First-principles data

According to r²SCAN+rVV10, (NO2)BF4 (P21/c) has an electron mass (along c) of 3.0 m_e.